| crystal | space group | case | method | remark | result | measured |
|---|---|---|---|---|---|---|
| CrWO4 | Cmmm, No. 65 | for T = 300 K | r2SCAN+U | - | lattice contribution to the thermal conductivity parallel to a 30 W/m·K; phonon thermal conductivity along b 28 W/m·K; phonon thermal conductivity parallel to c 61 W/m·K | - |
| Ga4SnO7 | Pmn21, No. 31 | for T = 300 K | DFT (r2SCAN) | - | κ_L 3.7 W/m·K; isotope-pure lattice thermal conductivity (LTC) 3.7 W/m·K; lattice thermal conductivity of a polycrystal with 100 nm grains 2.5 W/m·K; phonon thermal diffusivity D_ph 1.7 mm²/s; heat capacity at constant volume (C_v) 2.15 MJ/(m³ K); heat-capacity-weighted mean anharmonic linewidth relative to frequency (%) 1.7 | - |
| CoPS | Pbca | at 600 K | DFT (r2SCAN) | - | κ_L 18 W/m·K; isotope-pure lattice thermal conductivity (LTC) 18 W/m·K; lattice thermal conductivity of a polycrystal with 100 nm grains 13 W/m·K; phonon thermal diffusivity D_ph 6.1 mm²/s; heat capacity at constant volume (C_v) 2.95 MJ/(m³ K); heat-capacity-weighted mean anharmonic linewidth relative to frequency (%) 0.43 | - |
| Sr4PdO6 | R-3c | at 600 K | DFT (r2SCAN) | - | κ_L 2.1 W/m·K; isotope-pure lattice thermal conductivity (LTC) 2.1 W/m·K; lattice thermal conductivity of a polycrystal with 100 nm grains 1.8 W/m·K; phonon thermal diffusivity D_ph 0.77 mm²/s; heat capacity at constant volume (C_v) 2.68 MJ/(m³ K); heat-capacity-weighted mean anharmonic linewidth relative to frequency (%) 4.2 | - |
| Ba2VS3F2 | Pnma, No. 62 | for T = 600 K | DFT (r2SCAN) | - | lattice contribution to the thermal conductivity parallel to a 1.5 W/m·K; phonon thermal conductivity along b 1.2 W/m·K; phonon thermal conductivity parallel to c 0.98 W/m·K | - |
| aluminate sodalite Ca4Al6O12S | - | for T = 600 K | DFT (r2SCAN) | - | κ_L 2.5 W/m·K; isotope-pure lattice thermal conductivity (LTC) 2.7 W/m·K; lattice thermal conductivity of a polycrystal with 100 nm grains 2.1 W/m·K; phonon thermal diffusivity D_ph 1.1 mm²/s; heat capacity at constant volume (C_v) 2.33 MJ/(m³ K) | - |
| SrCa8As6 | R-3, No. 148 | for T = 600 K | r2SCAN+rVV10 | - | κ_L 1.1 W/m·K; isotope-pure lattice thermal conductivity (LTC) 1.1 W/m·K; lattice thermal conductivity of a polycrystal with 100 nm grains 0.99 W/m·K; phonon thermal diffusivity D_ph 0.80 mm²/s; heat capacity at constant volume (C_v) 1.42 MJ/(m³ K); heat-capacity-weighted mean anharmonic linewidth relative to frequency (%) 5.8 | - |
| ordered Ba0.5Ca0.5Te | R-3m, No. 166 | for T = 300 K | r2SCAN+rVV10 | - | κ_L 4.6 W/m·K; isotope-pure lattice thermal conductivity (LTC) 4.7 W/m·K; lattice thermal conductivity of a polycrystal with 100 nm grains 3.3 W/m·K; phonon thermal diffusivity D_ph 4.2 mm²/s; heat capacity at constant volume (C_v) 1.09 MJ/(m³ K); heat-capacity-weighted mean anharmonic linewidth relative to frequency (%) 1.4 | - |
| AlB2-type TiB2 | P6/mmm, No. 191 | for T = 600 K | DFT (r2SCAN) | metallic, and in good metals electrons carry most of the heat; by r2SCAN, their part is 110 W/(m K) at 300 K; the lattice part leaves out scattering by electrons, so may be too high | lattice contribution to the thermal conductivity parallel to a 62 W/m·K; phonon thermal conductivity along b 62 W/m·K; phonon thermal conductivity parallel to c 48 W/m·K | - |
| CdO | P63/mmc, No. 194 | for T = 300 K | DFT (r2SCAN) | - | κ_L 15 W/m·K; isotope-pure lattice thermal conductivity (LTC) 16 W/m·K; lattice thermal conductivity of a polycrystal with 100 nm grains 8.3 W/m·K; phonon thermal diffusivity D_ph 6.5 mm²/s; heat capacity at constant volume (C_v) 2.35 MJ/(m³ K); heat-capacity-weighted mean anharmonic linewidth relative to frequency (%) 3.2 | - |
| HP2-SiS2 | P21/c, No. 14 | for T = 300 K | DFT (r2SCAN) | - | lattice contribution to the thermal conductivity parallel to a 3.4 W/m·K; phonon thermal conductivity along b 3.9 W/m·K; phonon thermal conductivity parallel to c 2.9 W/m·K | - |
| Ba3SeS2 | P-3m1, No. 164 | for T = 600 K | r2SCAN+rVV10 | - | κ_L 2.3 W/m·K; isotope-pure lattice thermal conductivity (LTC) 2.3 W/m·K; lattice thermal conductivity of a polycrystal with 100 nm grains 1.7 W/m·K; phonon thermal diffusivity D_ph 1.9 mm²/s; heat capacity at constant volume (C_v) 1.22 MJ/(m³ K); heat-capacity-weighted mean anharmonic linewidth relative to frequency (%) 4.6 | - |
| Sr3(BO3)2 | R-3c, No. 167 | for T = 300 K | DFT (r2SCAN) | - | lattice contribution to the thermal conductivity parallel to a 1.3 W/m·K; phonon thermal conductivity along b 1.3 W/m·K | - |
| AgGaSiSe4 | I-4, No. 82 | for T = 600 K | r2SCAN+rVV10 | - | lattice contribution to the thermal conductivity parallel to a 0.94 W/m·K; phonon thermal conductivity along b 0.94 W/m·K; phonon thermal conductivity parallel to c 1.1 W/m·K | - |
| Cs6InAs3 | P21/m, No. 11 | for T = 300 K | r2SCAN+rVV10 | - | lattice contribution to the thermal conductivity parallel to a 0.35 W/m·K; phonon thermal conductivity along b 0.40 W/m·K; phonon thermal conductivity parallel to c 0.35 W/m·K | - |
| AlN | F-43m, No. 216 | for T = 300 K | DFT (r2SCAN) | - | κ_L 310 W/m·K; isotope-pure lattice thermal conductivity (LTC) 310 W/m·K; lattice thermal conductivity of a polycrystal with 100 nm grains 120 W/m·K; phonon thermal diffusivity D_ph 130 mm²/s; heat capacity at constant volume (C_v) 2.38 MJ/(m³ K); heat-capacity-weighted mean anharmonic linewidth relative to frequency (%) 0.17 | AlN (wurtzite, P63mc): thermal conductivity = 180 W/(m K) (ceramic) |